Calculations on scheelite-type calcium molybdenum oxide in I4₁/a, tetragonal with PET-OMAD-S (machine-learned potential) yield a cell volume V (24 atoms) of 306.2 Å³. With optB86b-vdW, we obtain for beta-lithium metagallate a cell volume V of 174.7 Å³ and a number of atoms in the cell of 16. Calculations on Nb₂CSb MAX phase in P6₃/mmc, hexagonal with DFT-PBEsol yield a cell volume V (8 atoms) of 124.1 Å³. With r²SCAN+rVV10, we obtain for ZrNbGaC in P3m1, trigonal a cell volume V (Z = 4) of 247.3 Å³ and a volume per atom of 15.46 Å³. With DFT-r2SCAN, we obtain for Sc₁₆Cu₃₂Ga₁₅Si in Im-3m, cubic a cell volume V (128 atoms) of 1837 Å³ and a volume per atom of 14.35 Å³. With DFT-r2SCAN, we obtain for HfNiGe in P6₃mc, hexagonal a cell volume V of 92.56 Å³, a number of atoms in the cell of 6 and a volume per atom of 15.43 Å³. With revTPSS, we obtain for CaMgAl₄ in F-43m, cubic a cell volume V of 477.2 Å³, a number of atoms in the cell of 24 and a volume per atom of 19.88 Å³. With DFT-PBE, we obtain for Co₃Re in Imm2, orthorhombic a cell volume V of 93.30 Å³ and a number of formula units Z of 2. With PBE0-1/3, we obtain for In3BSb4 in I-42m a cell volume V (Z = 2) of 469.3 Å³. With DFT-PBE, we obtain for Ba₂TiSnO₆ in P4/mmm, tetragonal a cell volume V of 138.3 Å³, a number of formula units Z of 1 and a volume per atom of 13.83 Å³. Calculations on Cu₃SiO₅ in C2/m, monoclinic with r²SCAN+U yield a cell volume V of 416.9 Å³ and a number of atoms in the cell of 36. With DFT-r2SCAN, we obtain for B1 yttrium monoantimonide a cell volume V of 239.7 Å³ and a number of formula units Z of 4. Calculations on GeBi₂S₂Te₂ in I-4m2, tetragonal with DFT-PBE yield a cell volume V (14 atoms) of 402.3 Å³ and a volume per atom of 28.73 Å³. With PET-OMAD-S (machine-learned potential), we obtain for BeCd₂S₂Se in I-4m2, tetragonal a cell volume V (12 atoms) of 260.6 Å³. Calculations on CuAg₂Sn in Fm-3m, cubic with LAK yield a cell volume V of 305.4 Å³ and a number of formula units Z of 4. With WC, we obtain for NiCu₂Al in I4/mmm, tetragonal a cell volume V (8 atoms) of 93.47 Å³. With DFT (LDA), we obtain for YRuGa in P-6m2, hexagonal a cell volume V (Z = 1) of 55.24 Å³. With rMS-RPBEl, we obtain for Hf₂Sb in I4/mmm, tetragonal a cell volume V (Z = 2) of 128.9 Å³. Calculations on W2RuAg in P4/mmm with DFT-PBEsol yield a cell volume V of 60.18 Å³, a number of formula units Z of 1 and a volume per atom of 15.05 Å³. With DFT-r2SCAN, we obtain for HfTiNb2 in F-43m a cell volume V (16 atoms) of 303.4 Å³. With DFT-PBEsol, we obtain for TiTa2 in Fd-3m a cell volume V of 442.8 Å³, a number of formula units Z of 8 and a volume per atom of 18.45 Å³. With optB88-vdW, we obtain for Cs₂ZrF₆ (caesium hexafluorozirconate) in P-3m1, trigonal a cell volume V of 174.4 Å³ and a number of atoms in the cell of 9. With DFT (LDA), we obtain for CaMgO₂ (calcium magnesium dioxide) in P4/nmm, tetragonal a cell volume V (Z = 2) of 98.02 Å³ and a volume per atom of 12.25 Å³. Calculations on Sc₂MoO₆ in I-42m, tetragonal with PET-OMAD-S (machine-learned potential) yield a cell volume V (18 atoms) of 215.6 Å³.